{"compound": "HfTaV4", "space_group": "F-43m, No. 216", "method": "r2SCAN meta-GGA", "E_form [eV/atom]": 0.0}